With HSE06, we obtain for InSbO2 (space group R-3m) a cell volume V (hexagonal axes) of 190.1 Å³ and a number of atoms in the cell of 12.
Calculations on tetragonal LiInO2 with MACE-MPA-0 (machine-learned potential) yield a unit cell volume of 181.6 Å³ and a number of formula units Z of 4.
With PBE+U, we obtain for EuPtCd (space group Pnma) a unit-cell volume (12 atoms) of 292.1 Å³ and a volume per atom of 24.34 Å³.
Calculations on In3As2Sb (space group Immm) with HSE06 yield a unit cell volume (12 atoms) of 295.3 Å³.
Calculations on EuIr2Si2 (space group I4/mmm) with BLYP yield a cell volume of 182.5 Å³ and a number of atoms in the cell of 10.
Calculations on Cs3K3GaSb3 (space group P63/mmc) with HSE06+D3 yield a volume of the unit cell of 755.6 Å³, a number of formula units Z of 2 and a volume per atom of 37.78 Å³.
Calculations on Ru4Zn2SnGe (space group P4/mmm) with r²SCAN yield a unit cell volume (8 atoms) of 113.0 Å³ and a volume per atom of 14.13 Å³.
Calculations on CsTlHfF6 (space group P312) with vdW-DF3-opt2 yield a cell volume V (Z = 1) of 204.2 Å³.
With r²SCAN, we obtain for Rb2UO2Cl4 (space group C2/m) a unit cell volume of 484.0 Å³ and a number of atoms in the cell of 18.
With PET-OMat-S (machine-learned potential), we obtain for MnSeTe (space group P21/c) a cell volume (Z = 4) of 228.4 Å³ and a volume per atom of 19.03 Å³.
With PET-OMat-S (machine-learned potential), we obtain for Zr4PdAu (space group P4/mmm) a volume of the unit cell (6 atoms) of 124.5 Å³ and a volume per atom of 20.75 Å³.
Calculations on MgBrCl (space group P21/m) with r2SCAN+rVV10 yield a volume of the conventional unit cell of 147.4 Å³, a number of formula units Z of 2 and a volume per atom of 24.56 Å³.
Calculations on Sr2FeMoO6 (space group I4/m) with r2SCAN+U yield a volume of the conventional unit cell of 246.2 Å³ and a number of atoms in the cell of 20.
With r²SCAN, we obtain for Sc2Ni6B (space group Fm-3m) a unit cell volume (36 atoms) of 423.4 Å³.
With PBE, we obtain for ReBe2 (space group Fd-3m) a volume of the conventional unit cell of 236.4 Å³ and a number of atoms in the cell of 24.
With r2SCAN+U, we obtain for AgNi2F6 (space group P-1) a volume of the conventional unit cell of 341.6 Å³ and a number of atoms in the cell of 27.
With PET-OMAD-S (machine-learned potential), we obtain for Sn3Pb6Si (space group R3m) a unit cell volume (hexagonal axes) of 1106 Å³ and a number of formula units Z of 3.
With r2SCAN+D3(BJ), we obtain for In2TeSe (space group P63mc) a cell volume of 262.7 Å³, a number of atoms in the cell of 8 and a volume per atom of 32.84 Å³.
With MS1, we obtain for Ti4AuAsP2 (space group P-6m2) a unit cell volume of 132.8 Å³, a number of formula units Z of 1 and a volume per atom of 16.59 Å³.
With r2SCAN+U, we obtain for CoCrO4 (space group F-43m) a unit-cell volume of 548.4 Å³ and a number of formula units Z of 4.
With PBEsol, we obtain for Na5LiSe6 (space group Amm2) a unit cell volume (Z = 2) of 574.7 Å³.
Calculations on Li7BaCd2 (space group P6/mmm) with r²SCAN yield a unit cell volume of 244.5 Å³ and a number of formula units Z of 1.
With PET-OMat-S (machine-learned potential), we obtain for HfTiO4 (space group P-421m) a cell volume of 140.3 Å³ and a number of atoms in the cell of 12.
Calculations on defect chalcopyrite ZnIn2Te4 with r2SCAN+rVV10 yield a unit cell volume (14 atoms) of 467.6 Å³.
With HSE06, we obtain for Zr2PdNi3In2 (space group P-4m2) a cell volume of 128.2 Å³ and a number of formula units Z of 1.
With PBEsol, we obtain for Ti2WAl5 (space group Pmmm) a cell volume (8 atoms) of 122.8 Å³.
Calculations on Zr2CIn MAX phase with r²SCAN yield a conventional cell volume (8 atoms) of 147.2 Å³.
With PET-OMAD-S (machine-learned potential), we obtain for Pd5AuSn3 (space group P63/mcm) a unit cell volume (Z = 2) of 302.2 Å³.
With MACE-MPA-0+D3(BJ) (machine-learned potential), we obtain for Cu2Bi2O2SSe (space group P4mm) a unit-cell volume of 130.9 Å³ and a number of atoms in the cell of 8.
Calculations on Ag3BiSe4 (space group C2/m) with PET-OMAD-S (machine-learned potential) yield a unit cell volume (16 atoms) of 355.3 Å³ and a volume per atom of 22.21 Å³.
With r2SCAN+rVV10, we obtain for C8H6BCl2N (space group P-1) a unit cell volume of 820.8 Å³ and a number of atoms in the cell of 72.
With r²SCAN, we obtain for TiTaNb2 (space group F-43m) a conventional cell volume of 284.0 Å³ and a number of atoms in the cell of 16.